* Ga2S3 (P321): vdW-DF3-opt2 sliding energy barrier 0.29 meV/Å², interlayer sliding barrier (at the harder gap if there are two) 0.39 meV/Å²
* star-of-David phase of 1T-TaS2 (P-3): r2SCAN+rVV10 sliding energy barrier 2.55 meV/Å², interlayer sliding barrier (at the harder gap if there are two) 2.55 meV/Å²
* YAgP2S6 (Cc): r2SCAN+U+rVV10 sliding energy barrier 1.58 meV/Å², interlayer sliding barrier (at the harder gap if there are two) 1.58 meV/Å²
* Ca4MgN (Cmcm): optB86b-vdW sliding energy barrier 7.97 meV/Å², interlayer sliding barrier (at the harder gap if there are two) 7.97 meV/Å²
* TiTe2 (P-3c1): r2SCAN+rVV10 sliding energy barrier 0.41 meV/Å², interlayer sliding barrier (at the harder gap if there are two) 0.41 meV/Å²
* alpha-GaGeTe: r2SCAN+D4 sliding energy barrier 1.52 meV/Å²
* TaSeS (R3m): r2SCAN+rVV10 sliding energy barrier 1.96 meV/Å², interlayer sliding barrier (at the harder gap if there are two) 1.96 meV/Å²
* NbSe2 (P-62c): r2SCAN+rVV10 sliding energy barrier 0.23 meV/Å², interlayer sliding barrier (at the harder gap if there are two) 0.23 meV/Å²
* Cr2SiO8 (P-3): r2SCAN+rVV10 sliding energy barrier 9.26 meV/Å²
* CrCl2F (Immm): r2SCAN+U+rVV10 sliding energy barrier 4.53 meV/Å²